DFT results

MnFe<sub>3</sub>Al (P2<sub>1</sub>/c) by DFT-r2SCAN → formation energy -0.1 eV/atom
Nb<sub>4</sub>Mn<sub>6</sub>AuGa (P-3m1), double counting: fixed, bands: r2scan, kelvin: 600 by r2SCAN+DMFT at 600 K with a fixed double counting → magnetic ions' share of the states at the poorer edge of the gap by DMFT, taken as 0 if there is no gap or a wide band sets it 0.00 %
La2BiO5 (P21/c), electrons by HSE06+SOC → Seebeck coefficient at 600 K (doping 1e+18 per cm³) -7 μV/K, Seebeck coefficient at 600 K (doping 1e+19 per cm³) -25 μV/K, Seebeck coefficient at 600 K (doping 1e+20 per cm³) -139 μV/K, Seebeck coefficient at 600 K (doping 1e+21 per cm³) -63 μV/K
GaAsSe3 (Cmc21), (010) surface by band alignment in G0W0 (on r2SCAN's bands) → surface ionisation energy by G0W0 5.93 eV, surface electron affinity by G0W0 at the most stable face 5.08 eV
Bi2ZnTiO6 (Amm2) by DFT-r2SCAN → electron mass (along a) 0.43 m_e, electron mass (along b) 0.52 m_e, electron mass (along c) 0.58 m_e
tribarium silicate (Ba<sub>3</sub>SiO<sub>5</sub>) (I4/mcm), magnesium-for-silicon substitution, 1 in 4 by r2SCAN+rVV10 → net spin moment of the cell 2 μB, largest spin moment on one atom 0.286 μB
ScRu<sub>2</sub>Ga<sub>2</sub> (P4/mbm) by DFT-r2SCAN → quadrupole coupling size (Ru) 65.1 MHz, highest NQR line (Ru) 19.5 MHz, field gradient Vzz (Ga) 2.91 ×10²¹ V/m², field gradient's asymmetry (Ga) 0.97, quadrupole coupling size (Ga) 12.1 MHz, highest NQR line (Ga) 6.91 MHz
LaTiIr<sub>2</sub>Ga (I-4m2) by DFT-r2SCAN → volume 19 Å³/atom